Computed values

Within r²SCAN, K6PtF12 (R-3) is found to have a states at the Fermi level of 0.67 per eV per atom.
the Cd3Ta/amorphous ZrO2 interface was studied in r²SCAN with HSE06 band edges (remark: a learned potential made the glass; doubtful), where its hole barrier equals 4.041 eV.
HfS (I41md) was studied in r²SCAN, where its rms displacement at 298 K (Hf, c) equals 0.054 Å, its rms displacement at 298 K (Hf, perpendicular to c) equals 0.054 Å, its rms displacement at 298 K (S, c) equals 0.061 Å and its rms displacement at 298 K (S, perpendicular to c) equals 0.061 Å.
Within HSE06 with spin–orbit coupling, positive charge carriers (holes) in lithium tantalate (P-1) is found to have a highest power factor over relaxation time (300 K) of 23 ×10¹⁰ W/(m K² s), a highest power factor over relaxation time (600 K) of 39 ×10¹⁰ W/(m K² s) and a highest power factor over relaxation time (900 K) of 45 ×10¹⁰ W/(m K² s).
YSc6S8 (Fm-3m) was studied in r²SCAN, where its bulk modulus equals 90 GPa.
Within r²SCAN+rVV10 with HSE06 band edges, F at the Te position in rocksalt lead telluride (at the chemical potential limit most favorable to the defect) is found to have a formation energy with Fermi level at valence band top (charge +1) of 0.42 eV and a formation energy with Fermi level at valence band top (charge -1) of 2.46 eV.
Within rMS-RPBEl, Ga3PAs2 (P-3m1) (lattice parameters set to In3PAs2 values) is found to have a density of states within about 0.2 eV of the Fermi level of 0.621 states/eV per atom.
Within HSE06, Ba2ZnBi2 (Cmc2_1) is found to have a calculated band gap of 0.29 eV.
Within SevenNet-l3i5+D3(BJ) (machine-learned potential), Cd4HfSiO8 (P2/m) (remark: without LO-TO splitting) is found to have a highest zone-center phonon of 764 cm-1.
A native O interstitial in BaBi2O6 (P-31m) was studied in r²SCAN with HSE06 band edges, where its unpaired electrons (charge +4) equals 0.00, its unpaired electrons (charge +3) equals 1, its unpaired electrons (charge +2) equals 0.00, its unpaired electrons (charge +1) equals 1 and its unpaired electrons (charge 0) equals 0.00.
Hf2Pd9Sb (P4/mmm) was studied in r²SCAN, where its volume equals 15.9 Å³/atom.
Er2CuGe4O12 (P-1) was studied in HSE06, where its electronic permittivity equals 3.23, its refractive index equals 1.80, its birefringence equals 0.069, its reflectance below the gap equals 0.081 and its electronic polarisability equals 25.1 Å³ per formula unit.